Simulation summary

When Co2NI (space group P3m1) is calculated with MACE-MPA-0 (machine-learned potential), the cell volume is 64.78 Å³ and the number of atoms in the cell is 4.
We ran PBEsol on CuAuAg6In4 (space group Cm) and found that its cell volume is 429.2 Å³ and its number of formula units Z is 2.
When Y4NiRh3 (space group Pmmm) is calculated with r2SCAN, the cell volume is 158.1 Å³ and the number of formula units Z is 1.
We ran r2SCAN on CaNi4Ge (space group Cmmm) and found that its cell volume is 165.7 Å³ and its number of atoms in the cell is 12.
We ran SevenNet-l3i5 (machine-learned potential) on In3GaN4 (space group P3m1) and found that its cell volume (8 atoms) is 120.1 Å³.
We ran PET-OMat-S (machine-learned potential) on Tl2LiMnH6 (space group P-3m1) (remark: doubtful: it relaxed to a cell whose proportions differ from the given one's by over 8%) and found that its cell volume (10 atoms) is 136.7 Å³ and its volume per atom is 13.67 Å³.
When Al4BN4As (space group R3m) is calculated with r2SCAN, the cell volume (hexagonal axes, 30 atoms) is 353.7 Å³.
We ran r2SCAN+U+rVV10 on V2Br3Cl3 (space group P1) and found that its cell volume is 210.0 Å³ and its number of atoms in the cell is 8.
When Hf4C3N (space group Pm-3m) is calculated with SCAN, the cell volume is 96.27 Å³ and the number of atoms in the cell is 8.
When Al5N3O3 (space group Pmm2) is calculated with SevenNet-l3i5 (machine-learned potential), the cell volume (11 atoms) is 127.3 Å³.
We ran r2SCAN+rVV10 on FeGeO2 (space group P4/nmm) (remark: not the ground state) and found that its cell volume is 110.6 Å³ and its number of atoms in the cell is 8.
When Ga3Al3As2Sb4 (space group Cm) is calculated with PBEsol, the cell volume is 645.9 Å³ and the number of atoms in the cell is 24.